Computed values

Crystal	Symmetry	Method	Remark	Result
Mg3Hg2Se5	Imm2	r2SCAN meta-GGA	-	ρ 5.25 g/cc; energy relative to the most stable decomposition products 15 meV per atom; cohesive energy of the solid 2.84 eV atom⁻¹
Mg2CdS3	Fdd2	r²SCAN+rVV10	-	ρ 3.06 g/cc; energy relative to the most stable decomposition products 39 meV per atom; cohesive energy of the solid 3.72 eV atom⁻¹
a-Ti12.7Al10.3Nb10.3O66.7	-	r²SCAN+rVV10	a learned potential made the glass	mass density 4.073 g/cc; Young's modulus (Y) 117.480 GPa; average coordination number of the cations 5.335; mean nearest-neighbour bond distance 1.917 Å; ΔE_form -3.110 eV atom⁻¹
a-La15.3Si14.6Y3.6Ti2.9O63.5	-	a learned potential	-	mass density 4.577 g/cc; atomic number density 68.585 atoms/nm³; average coordination number of the cations 5.772
Ga6Sb5Se6	P2	r²SCAN+D4	-	ρ 4.95 g/cc; energy relative to the most stable decomposition products 43 meV per atom
a-Ti23.3Zr10O66.7	-	r²SCAN+rVV10	a learned potential made the glass	mass density 4.470 g/cc; Young's modulus (Y) 136.626 GPa; average coordination number of the cations 6.120; mean nearest-neighbour bond distance 2.018 Å; ΔE_form -3.410 eV atom⁻¹
Cd5OS4	I-4m2	r²SCAN+rVV10	-	ρ 5.14 g/cc; energy relative to the most stable decomposition products 53 meV per atom; cohesive energy of the solid 3.02 eV atom⁻¹
Ba2Pt3CuSn4	P-4m2	r2SCAN meta-GGA	-	ρ 9.63 g/cc